r²SCAN+rVV10 run on Pb3CdSeTe3 in Pmmm, neutral Pb vacancy (site 2 of 2), 32-atom cell, from the pure elements (remark: doubtful) finished: E_f = 2.22 eV
r²SCAN run on CoIn2Zr6 in P-62m, no. 189 finished: density of states at the Fermi energy = 0.84 per eV per atom